Computed values

## monoclinic Ba₈PtAg₂In [P2/m]
r2SCAN results
cell volume (Z = 1): 621.5 Å³

## rhombohedral Nb₈CuNi₃Pt₁₂ [R3̄m]
PET-OMat-S (machine-learned potential) results
volume of the conventional unit cell (hexagonal axes): 1144 Å³
number of atoms in the cell: 72
volume per atom: 15.89 Å³

## orthorhombic IrNiSi₂ [Pmc2₁]
MACE-MPA-0 (machine-learned potential) results
conventional cell volume (Z = 2): 106.4 Å³
volume per atom: 13.31 Å³

## K2Hg3Sn2S8 [Aea2]
HSE06 results
unit cell volume (Z = 4): 1750 Å³
volume per atom: 29.17 Å³

## V33Cr3B16As6 [I4]
r2SCAN results
unit-cell volume (116 atoms): 1260 Å³

## BaPS4 [P-1]
r2SCAN+rVV10 results
unit cell volume: 352.8 Å³
number of formula units Z: 2

## WRuCo [P63/mmc]
PET-OMat-S (machine-learned potential) results
unit cell volume: 80.03 Å³
number of formula units Z: 2

## wolframite-type magnesium wolframate
r2SCAN+D3 results
volume of the conventional unit cell (Z = 2): 129.8 Å³